Simulation summary

SmAg2In in I4/mmm, #139 was studied in SevenNet-l3i5 (machine-learned potential), where its unit cell volume equals 178.8 Å³, its number of formula units Z equals 2 and its volume per atom equals 22.35 Å³.
Within PBEsol, Rb2MoWCl12 in R-3m is found to have a unit cell volume (hexagonal axes) of 1315 Å³, a number of atoms in the cell of 48 and a volume per atom of 27.40 Å³.
RuPt5 in P4/mmm, #123 was studied in PBEsol, where its unit cell volume (6 atoms) equals 88.42 Å³ and its volume per atom equals 14.74 Å³.
Si3Ge8C in Pm, #6 was studied in GFN1-xTB (tight binding), where its unit cell volume (12 atoms) equals 255.6 Å³.
Within PBE, rock-salt ZrN in Fm-3m is found to have a unit cell volume (8 atoms) of 96.96 Å³ and a volume per atom of 12.12 Å³.
Within r2SCAN+U, Sr2NiSbO6 in I4/m, #87 is found to have a unit cell volume of 243.2 Å³ and a number of atoms in the cell of 20.
Within r2SCAN+rVV10, CuZrI6 in C2, #5 is found to have a unit cell volume (Z = 2) of 614.2 Å³ and a volume per atom of 38.39 Å³.
Within r2SCAN+U, 4H-SrMnO3 in P63/mmc is found to have a unit cell volume of 233.4 Å³, a number of formula units Z of 4 and a volume per atom of 11.67 Å³.
Ti3Ta3Al2C4 in P-3m1 was studied in PBEsol, where its unit cell volume (Z = 1) equals 152.6 Å³.
Ca5Mg4Y in P4/mmm was studied in r2SCAN, where its unit cell volume equals 327.1 Å³ and its number of atoms in the cell equals 10.
Within r2SCAN, gamma-BaAlF5 is found to have a unit cell volume (Z = 4) of 375.2 Å³ and a volume per atom of 13.40 Å³.
Y2Sc2Te3Se2S2 in P2/m, #10 was studied in r2SCAN, where its unit cell volume equals 325.1 Å³ and its number of atoms in the cell equals 11.
Within r2SCAN, KCu4Sb2 in R-3m, #166 is found to have a unit cell volume (hexagonal axes) of 433.4 Å³, a number of atoms in the cell of 21 and a volume per atom of 20.64 Å³.
HfPd4In3 in R-3m, #166 was studied in WC, where its unit cell volume (hexagonal axes) equals 415.1 Å³, its number of formula units Z equals 3 and its volume per atom equals 17.30 Å³.
Within PET-OMat-S (machine-learned potential), Ti2WCo in Cmmm is found to have a unit cell volume of 117.2 Å³ and a number of atoms in the cell of 8.
NbPO5 in C222_1, #20 was studied in r2SCANh, where its unit cell volume equals 618.2 Å³ and its number of formula units Z equals 8.